Calculated properties

Task: estimate the PBE result for rhombohedral AlVO3 [R3c, #161].
Answer: unit-cell volume (hexagonal axes) 285.3 Å³, number of formula units Z 6 and volume per atom 9.510 Å³

Task: estimate the r²SCAN result for monoclinic Hg2MgSeTe2 [Cm, #8].
Answer: unit-cell volume 392.1 Å³ and number of formula units Z 2

Task: estimate the PBEsol result for Sr2AuSb [Fm-3m].
Answer: unit-cell volume (Z = 4) 467.3 Å³

Q: What does PBEsol give for tetragonal CeZrIn6 [P4/mmm, #123]?
A: The unit-cell volume (Z = 1) is 185.0 Å³.

Task: estimate the PBE result for PtNi2 [Immm].
Answer: unit-cell volume (Z = 2) 75.68 Å³ and volume per atom 12.61 Å³

Q: What does vdW-DF-cx give for Ti3O5(OH)2 [C2/m]?
A: The unit-cell volume (48 atoms) is 554.9 Å³.

Q: What does r²SCAN give for ψ-Au3In2?
A: The unit-cell volume is 106.0 Å³ and the number of atoms in the cell is 5.

Task: estimate the r²SCAN result for rhombohedral LaTlS2 [R-3m, #166].
Answer: unit-cell volume (hexagonal axes, 12 atoms) 352.1 Å³

Task: estimate the r²SCAN result for LuAu4 [I4/m].
Answer: unit-cell volume 185.4 Å³ and number of atoms in the cell 10

Task: estimate the r2SCAN+SOC result for monoclinic YPbGe [Pm, #6].
Answer: unit-cell volume 149.9 Å³ and number of formula units Z 2

Task: estimate the PBEsol result for tetragonal FeCo4Sn5 [P4/mmm, #123].
Answer: unit-cell volume 149.8 Å³, number of formula units Z 1 and volume per atom 14.98 Å³

Q: What does WC give for Cd2Sn2S3Te [Pmmm]?
A: The unit-cell volume is 190.3 Å³, the number of formula units Z is 1 and the volume per atom is 23.78 Å³.

Q: What does r2SCAN+U give for hexagonal Mg2Mo3O8 [P6_3mc, #186]?
A: The unit-cell volume is 285.2 Å³ and the number of formula units Z is 2.

Task: estimate the PET-OMAD-S (machine-learned potential) result for Ba6Mg5Ag [Cmmm].
Answer: unit-cell volume (24 atoms) 909.7 Å³

Task: estimate the rev-vdW-DF2 result for cubic NbGe [F-43m, #216].
Answer: unit-cell volume 201.8 Å³ and number of atoms in the cell 8

Q: What does r2SCAN+rVV10 give for monoclinic NbRuTe2 [P2_1/c, #14]?
A: The unit-cell volume is 382.2 Å³ and the number of formula units Z is 4.